Calculated properties

Calculations on CuGa (P-3m1) with r2SCAN meta-GGA yield a magnetic moment of 0.00 μB/formula unit. Calculations on LiUBr<sub>4</sub> (C2/m) with r2SCAN+rVV10 yield a total magnetic moment per formula unit of 0.00 μ_B. With r2SCAN+U, we obtain for PbCuF<sub>5</sub> (P-1) a magnetic moment of 0.00 μB/formula unit. Calculations on MoTeSe (Pnma) with rev-vdW-DF2 yield a net moment per formula unit of 0.00 μB. Calculations on EuPaP<sub>2</sub> (R-3m) with r2SCAN meta-GGA yield a magnetic moment per formula unit of 0.00 μB. With HSE06 hybrid DFT, we obtain for Ca<sub>5</sub>Dy<sub>3</sub>Mn<sub>3</sub>Ti<sub>5</sub>O<sub>24</sub> (P1) (remark: 4f moments left out) a total spin moment of 12.0 μB per formula unit. With DFT (PBEsol), we obtain for RhO2 (P42/mnm) a magnetic moment per formula unit of 0.00 μB. Calculations on Zn<sub>3</sub>TeO<sub>6</sub> (R3) with r2SCAN meta-GGA yield a total magnetic moment of 0.00 μB per formula unit. With r2SCAN meta-GGA, we obtain for Mg<sub>2</sub>MnRuN<sub>4</sub> (P2/m) a magnetic moment of 0.00 μB per formula unit. Calculations on Fe<sub>3</sub>TaSe<sub>5</sub> (P-1) with r2SCAN+rVV10 yield a magnetic moment of 0.00 μB/formula unit. With r2SCAN meta-GGA, we obtain for Co2Ge2Si (P-3m1) a magnetic moment of 0.00 μB/formula unit. Calculations on BaB<sub>2</sub>O<sub>3</sub>F<sub>2</sub> (P2<sub>1</sub>) with DFT (PBE) yield a net moment of 0.00 μB/formula unit. With DFT (PBEsol), we obtain for MnPd4 (P-1) a magnetic moment of 0.00 μB/formula unit. With DFT (PBEsol), we obtain for Bi<sub>2</sub>FeRuO<sub>6</sub> (R3) (remark: another spin order may be lower) a total magnetization of 3.96 μB per formula unit. Calculations on CdP<sub>4</sub> (P4<sub>1</sub>2<sub>1</sub>2) with r2SCAN+rVV10 yield a magnetic moment of 0.00 μB/formula unit. With r2SCAN+U, we obtain for wolframite-type NiMoO<sub>4</sub> a net moment per formula unit of 0.00 μB. Calculations on MnZnS<sub>2</sub> (P3m1) with DFT (PBEsol) (remark: not the ground state) yield a total magnetic moment of 5.0 μB/formula unit. With r2SCAN meta-GGA, we obtain for HfNi<sub>5</sub> (Cmmm) a net moment of 1.18 μB/formula unit. With DFT (PBEsol), we obtain for Ba<sub>2</sub>SrW<sub>2</sub>O<sub>9</sub> (P-1) a total spin moment per formula unit of 0.00 μB. Calculations on PtFeNi<sub>2</sub> (Pmmm) with LAK (remark: not the ground state) yield a total spin moment of 0.00 μB/formula unit. With r2SCAN meta-GGA, we obtain for Pr2SiP (Cmcm) (remark: 4f moments left out) a magnetic moment of 0.00 μB/formula unit. Calculations on ScRh<sub>4</sub>Tl<sub>4</sub> (R-3m) with r2SCAN meta-GGA yield a magnetic moment of 0.00 μB per formula unit. With r2SCAN meta-GGA, we obtain for SnWO<sub>4</sub> (Pc) a total magnetic moment of 0.00 μB per formula unit. With DFT-LDA, we obtain for hexagonal ZrO (P-62m) a net moment per formula unit of 0.00 μB. With BLYP, we obtain for FePdNi (Imm2) a total magnetic moment of 3.73 μB/formula unit. With HSE06 hybrid DFT, we obtain for SbAsO<sub>4</sub> (Pnma) a total magnetic moment of 0.00 μB per formula unit. Calculations on Ba2NiRh (R3m) with r2SCAN+rVV10 (remark: the magnetic order is undecided) yield a magnetic moment of 0.65 μB per formula unit. With r2SCAN meta-GGA, we obtain for Li2Yb8O9 (P-31m) a magnetic moment of 0.00 μB/formula unit. With DFT (PBEsol), we obtain for Pb<sub>2</sub>Se<sub>7</sub>O<sub>16</sub> (P1) a total magnetization of 0.00 μB per formula unit. Calculations on MgMo<sub>2</sub>Se<sub>7</sub> (P2<sub>1</sub>) with r2SCAN+rVV10 yield a magnetic moment of 0.00 μB/formula unit. Calculations on BaCdSbH (P-3m1) with r2SCAN meta-GGA yield a total magnetization of 0.00 μB per formula unit. With r2SCAN+rVV10, we obtain for MgZnNiPtS<sub>4</sub> (P1) a net magnetic moment of 0.00 μB/formula unit.